First-principles data

DFT (r2SCAN) gives tetragonal CaCr6Sn (I4/mmm) a net magnetization of 0.1 μ_B/atom.
DFT-PBEsol predicts that tetragonal Co8Al (I4/mmm) (magnetic moments reversed on every other (001) plane) has a lattice parameter along the a axis of 7.304 Å, a cell length c of 3.442 Å, a density of 9.013 g/cm^3 and an average nearest-neighbor distance of 2.378 Å.
DFT (r2SCAN) predicts that substitutional hafnium on the scandium site (Hf_Sc) in tetragonal ScPdIn5 (P4/mmm) (1/4 substitution) has an energy of substitution of 1.2 eV.
hybrid DFT (HSE06) predicts that a zirconium–hydrogen defect pair (Zr_Al–H_i) in 2H-aluminum nitride has a net magnetic moment of the defect with charge +2 of 0 Bohr magnetons, a net magnetic moment of the defect with charge 0 of 0 Bohr magnetons and a net magnetic moment of the defect with charge -1 of 1 Bohr magnetons.
r2SCAN+rVV10 with HSE06 band edges predicts that substitutional fluorine on the tellurium site (F_Te) in monoclinic CuCdAlTe3 (Cm) (Wyckoff position 2a (0.83, 0, 0.61)) has an E_ZPL (electron capture, initial charge +1) of 0.76 eV, an avg. phonon energy (e⁻ capture at q = +1) of 7 meV and a classical barrier for nonradiative electron capture in the +1 charge state of 0.03 eV.
r2SCAN with HSE06 band edges gives Ba vacancy in BaSi2P2 (P42mc) (site 2a at 0 0 0, in the growth that favours it most) (remark: further charges may be stable) a defect formation energy at mid-gap of 0.47 eV.
HSE06 + spin-orbit coupling predicts that holes in hexagonal W2Se3S (P-6m2) has a thermopower S with 1e+18 carriers/cm³ at 900 K of 236 μV/K, a thermopower S with 1e+19 carriers/cm³ at 900 K of 430 μV/K, a thermopower S with 1e+20 carriers/cm³ at 900 K of 246 μV/K and a thermopower S with 1e+21 carriers/cm³ at 900 K of 84 μV/K.
DFT (r2SCAN) predicts that Co4GeAs3 (Pm) (remark: metallic, and in good metals electrons carry most of the heat) has a ratio of bulk modulus to shear modulus of 1.79, a longitudinal elastic wave velocity (v_l) of 5.92 km/s, a shear wave velocity of 3.35 km/s, an average sound velocity of 3.73 km/s, a θ_Debye of 472 K and a glass limit of κ_lat of 1.3 W m⁻¹ K⁻¹.
r2SCAN+rVV10 predicts that triclinic C6H14Cl3N2NaO8 (P-1) has a 2p-projected electron count per C site in the occupied bands of 2.3, an occupied C 2p band centre relative to the VBM of -5.94 eV, a 2p-projected electron count per O site in the occupied bands of 5.0, an occupied O 2p band centre relative to the VBM of -4.18 eV, a 2p-projected electron count per N site in the occupied bands of 3.8 and an occupied N 2p band centre relative to the VBM of -5.01 eV.
DFT (LDA) gives CsBiF4 (C2) (remark: doubtful) a m_e* of 1.20 m_0.
DFT (r2SCAN) predicts that amorphous 86.9Ta2O5·13.1SiO2 (remark: a learned potential made the glass) has a static relative permittivity ε_r of 16.460.
DFT (r2SCAN) gives the (001) surface plane of D023-ZrGa3 (outermost layer 2 Ga, subsurface Ga) an E_vac − E_F of 4.4 eV.
DFT (r2SCAN) predicts that orthorhombic CuIn3P2Te2 (Cmm2) has a high-frequency dielectric constant ε_∞ (r2SCAN) of 11.77.
r2SCAN+rVV10 gives tetragonal Cu2CrS4 (P-42m) ((001) in-plane biaxial strain of +2%) an ε_zz (z normal to the (001) plane) of -1.058 %.
DFT-PBEsol predicts that tetragonal IrPd3Al4 (P4/mmm) has a lowest ω_opt(Γ) (< 0 if imaginary) of 70.28 cm⁻¹, an ab-plane electron-phonon resistivity at 300 K of 11.82 micro-ohm cm, a phonon-limited resistivity along the c axis at 300 K of 12.24 micro-ohm cm, a total EPC strength λ of 0.438 and an electron MFP at 300 K of 13.22 nm.
PBEsol+SOC predicts that monoclinic CrSO4 (C2/c) has a maximum local spin moment of 3.624 Bohr magnetons and a maximum absolute site-resolved orbital moment m_orb of 0.035 Bohr magnetons.
r2SCAN+rVV10 gives La3AgSnSe7 (P63) (at 300 K) a median mean free path of heat carriers of 24 nm, a median group speed of heat-conducting phonon modes of 1.8 km/s and a median phonon scattering time for heat-carrying modes of 14 ps.
r2SCAN + spin-orbit coupling gives holes in NaZn2(HPO4)(PO4) (P-1) (remark: The holes are so heavy that they may hop rather than move in bands, which the calculation assumes) a thermopower S with 1e+18 carriers/cm³ at 900 K of 823 μV/K, a thermopower S with 1e+19 carriers/cm³ at 900 K of 625 μV/K, a thermopower S with 1e+20 carriers/cm³ at 900 K of 426 μV/K and a thermopower S with 1e+21 carriers/cm³ at 900 K of 228 μV/K.
r2SCAN+U gives triclinic AgCu2MgO2(SeO4)2 (P1) a first-neighbor distance r(Se–O) of 1.61 Å, a first-neighbor distance r(Cu–O) of 1.79 Å, a first-neighbor distance r(Mg–O) of 1.93 Å and a first-neighbor distance r(Ag–O) of 2.25 Å.
DFT (r2SCAN) predicts that monoclinic Ca8Pd2Sb (C2/m) has a hyperbolic bandwidth of 0.00 eV and an average interband contribution to Im(ε) in the 800–2500 nm range of 30.
DFT-PBEsol predicts that rhombohedral Ga3AlP2As2 (R3m) ((11-20) in-plane biaxial strain of +1%) has a theoretical electronic band gap of 0.9 eV.
DFT (r2SCAN) predicts that monoclinic FeNi4Pd (C2/m) (remark: metallic, and in good metals electrons carry most of the heat) has a ratio of bulk modulus to shear modulus of 2.25, a longitudinal elastic wave velocity (v_l) of 5.85 km/s, a shear wave velocity of 3.09 km/s, an average sound velocity of 3.45 km/s, a θ_Debye of 455 K and a glass limit of κ_lat of 1.3 W m⁻¹ K⁻¹.
r2SCAN+rVV10 with HSE06 band edges gives a native bismuth interstitial (Bi_i) in orthorhombic Ba2MgBi2 (Cmc2_1) (remark: further charges may be stable) a charge-state transition level (0/2+) referenced to the VBM of 0.27 eV, a charge-state transition level (0/2+) under the CBM of 0.69 eV, a charge-state transition level (-/0) referenced to the VBM of 0.54 eV and a charge-state transition level (-/0) under the CBM of 0.41 eV.
r2SCAN with HSE06 band edges gives substitutional carbon on the oxygen site (C_O) in rhombohedral TiNb3O6 (R-3) (Wyckoff position 18f (0.03, 0.21, 0.67), at the chemical potential limit most favorable to the defect) an energy of formation for net charge -2 with the electron chemical potential at the VBM of 3.98 eV.